SrRuO3 (100) deposited on YCrO3 (001) was studied in r²SCAN+rVV10, where its shortest distance across equals 1.96 Å.